Compound	Space group	System	Functional	Remark	Result	measured
YCI	-	ultrathin sheet	r2SCAN meta-GGA	-	density of states within about 0.4 eV of the Fermi level 0.258 states/eV per atom	-
SbF5	I4/m	-	r2SCAN, with polar phonons by Feynman's polaron	-	mass of the electrons' large polaron 2.491 mₑ	-
ScTi2Fe2Si3	Cmcm	-	DFT (PBE)	-	magnetic moment 0.00 μB per atom	-
GdNi12B6	R-3m	-	r2SCAN meta-GGA	-	formation energy -0.39 eV per atom	-
Ca2Ge (dicalcium germanide)	Fm-3m	-	r2SCAN meta-GGA	-	density 2.75 g/cm³; energy above competing phases -75 meV/atom; cohesive energy 3.41 eV/atom	-
NiCuAl	P3m1	-	SevenNet-0 (machine-learned potential)	-	lowest optical phonon at the zone centre (negative if imaginary) 108.2 cm⁻¹	-
MoSSe	P3m1	ultrathin sheet, 5 layers	rVV10	-	cleavage energy 0.50 J/m²	-
ordered PbTe0.25Se0.75	Pm-3m	-	DFT (PBE)	-	elastic Debye temperature 189.1 K	-
NaI	Fm-3m	at 0.5 GPa	DFT (PBEsol)	-	electron effective mass 0.25 electron masses	-
Tl2Cr2O7 (thallium dichromate)	P-1	-	r2SCAN+rVV10	-	density 5.92 g/cm³; cohesive energy 4.57 eV/atom	density 5.5 g/cm³
NiAs-type PtSn	P63/mmc	-3.6% biaxial strain in the (0001) plane	r2SCAN meta-GGA	-	resistivity from phonons at 300 K (in the basal plane) 8.227 μΩ cm; resistivity from phonons at 300 K (along c) 14.73 μΩ cm; electron-phonon coupling constant λ 0.443; electrons' mean free path at 300 K 12.13 nm	-
Mg5ScAl7Si5N18	P1	-	r2SCAN meta-GGA	-	electronic permittivity 4.28; lowest optical vibration at Γ 126 cm⁻¹; highest vibration at Γ, with the longitudinal shift 1030 cm⁻¹	-
Mn2MoN3	Cmcm	-	DFT (PBE)	-	largest atomic moment 2.74 μB; magnetisation 0.00 T; size of the spin polarisation at Fermi level 0.0 %; lead of parallel spins over the best other order -34 meV per magnetic atom	-
BN (boron nitride)	F-43m	at 6 GPa	DFT (PBEsol)	-	calculated band gap 4.31 eV	BN (zincblende, F-43m) at ambient pressure: band gap 6.4 eV (300 K)
Ta2BeSi	Amm2	-	DFT (PBEsol)	-	magnetic moment 0.00 μB per atom	-
crystal of germanium grown at 900 °C with gallium impurities at a density of 10^19.7 cm⁻³	-	-	HSE (25% exact exchange in Si, 33% in Ge) defect energies with mass action	an upper limit	log10 of the compensating charge per cm³ 12	-